Within r2SCAN, CoNbB glass (atomic ratio Co:Nb:B = 65:6:29) (remark: a learned potential made the glass) is found to have a mass density ρ_m of 8.151 g/cm3 and a formation energy per atom of -0.062 eV/atom. Within r²SCAN+rVV10, Cu2RuTe3 (Pca2_1) is found to have a mass per unit volume of 8.38 g/cm3, a signed distance to the hull of all other phases (positive above) of 85 meV atom⁻¹, a cohesive energy of the solid of 3.90 eV/atom and a total DOS at the Fermi energy of 0.03 per eV per atom. Zr4NiGaN2 (P-6m2) was studied in r2SCAN, where its mass per unit volume equals 6.995 g/cm3, its nearest-neighbor distance averaged over all atoms equals 2.409 Å, its unit-cell parameter a equals 3.262 Å, its cell parameter along the c axis equals 13.43 Å and its ⟨d⟩ from the Zr site to its 3 NNs equals 2.285 Å. Ge(CO3)2 (Pa-3) was studied in r2SCAN, where its mass per unit volume equals 3.44 g/cm3 and its cohesive energy of the solid equals 5.44 eV/atom. Within r2SCAN, scheelite-type BaWO4 (I4_1/a) is found to have a mass per unit volume of 6.33 g/cm3, a signed distance to the hull of all other phases (positive above) of -91 meV atom⁻¹ and a cohesive energy of the solid of 6.44 eV/atom. In experiments on it, the density is 6.4 g/cm³ (tetragonal). WRe3 (P6_3/mmc) was studied in r2SCAN, where its mass per unit volume equals 20.49 g/cm3, its cohesive energy of the solid equals 7.49 eV/atom and its total DOS at the Fermi energy equals 1.016 per eV per atom. Within r2SCAN, Mn7Fe2S8 (R-3m) is found to have a mass per unit volume of 3.86 g/cm3, a signed distance to the hull of all other phases (positive above) of 126 meV atom⁻¹ and a cohesive energy of the solid of 4.13 eV/atom. Y–Si–Lu–Hf–O glass (15.2 at.% Y, 8.2 at.% Si, 7.8 at.% Lu, 5.9 at.% Hf and 62.8 at.% O) was studied in r²SCAN+rVV10 (remark: a learned potential made the glass), where its dens. equals 6.13 g/cm3. amorphous Sb38Ge27S35 was studied in r²SCAN+rVV10 (remark: a learned potential made the glass), where its dens. equals 4.68 g/cm3. Within r²SCAN+U, Ca2NiSbO6 (P-1) is found to have a mass per unit volume of 5.20 g/cm3 and a signed distance to the hull of all other phases (positive above) of 44 meV atom⁻¹. SrPb4Se4S (Immm) was studied in HSE06, where its mass per unit volume equals 7.218 g/cm3, its nearest-neighbor distance averaged over all atoms equals 3.057 Å, its unit-cell parameter a equals 4.352 Å, its lattice parameter b equals 6.139 Å, its cell parameter along the c axis equals 21.77 Å and its average nearest-neighbor distance around Se (CN = 6) equals 3.085 Å. FeCoBP glass (atomic ratio Fe:Co:B:P = 41:28:19:12) was studied in r2SCAN (remark: a learned potential made the glass), where its dens. equals 7.31 g/cm3.